DFT results

| Crystal | Symmetry | System | Theory | Computed lowest direct band-gap energy E_dir [eV] |
|---|---|---|---|---|
| BBr3 | P63/m | at 1 GPa | vdW-DF-cx | 3.441 |